Computed values

| compound | symmetry | case | theory | result |
|---|---|---|---|---|
| KI4 | P1 | - | r²SCAN+rVV10 | calculated energy gap including spin-orbit interaction 0.00 eV |
| CdTeS (S fraction 0.743) | F-43m, #216 | random alloy | HSE | calculated energy gap including spin-orbit interaction 1.59 eV; calculated bowing constant of the band gap 1.46 eV; band gap bowing with SOC 1.76 eV |
| CoPt2Zn | Pmmm | - | r²SCAN | calculated energy gap including spin-orbit interaction 0.00 eV |
| Sn4Se5S | C2/m | - | HSE | calculated energy gap including spin-orbit interaction 0.00 eV |
| Hf3Fe2In | P4/mmm, #123 | - | r²SCAN | calculated energy gap including spin-orbit interaction 0.00 eV |
| Ca6AuN | C2/m, #12 | - | r²SCAN+rVV10 | calculated energy gap including spin-orbit interaction 0.00 eV |
| CaAu6In5 | C2/m, #12 | - | r²SCAN | calculated energy gap including spin-orbit interaction 0.00 eV |
| TaNbO4 | Cmmm | - | HSE | calculated energy gap including spin-orbit interaction 0.00 eV |
| Th3Ga2 | P4/mbm | - | r²SCAN | calculated energy gap including spin-orbit interaction 0.00 eV |
| Ti2NiIr | Fmmm, #69 | - | r²SCAN | calculated energy gap including spin-orbit interaction 0.00 eV |
| ZrNbGe2Sb2 | P4mm, #99 | - | r²SCAN | calculated energy gap including spin-orbit interaction 0.00 eV |
| TlBa4Bi3O12 | C2/m | - | r²SCAN | calculated energy gap including spin-orbit interaction 0.00 eV |
| La6Ir2AsSe3 | C2/m, #12 | - | r²SCAN+rVV10 | calculated energy gap including spin-orbit interaction 0.00 eV |
| Y3Ag4AlS8 | C2/m, #12 | - | HSE | calculated energy gap including spin-orbit interaction 1.60 eV |
| PtCuAg2 | P4mm | - | r²SCAN | calculated energy gap including spin-orbit interaction 0.00 eV |
| ZnGe0.875Si0.125P2 | I-42d | random alloy | HSE | calculated energy gap including spin-orbit interaction 1.89 eV; calculated minimum vertical gap between the valence and conduction bands 2.03 eV; calculated bowing constant of the band gap 0.08 eV |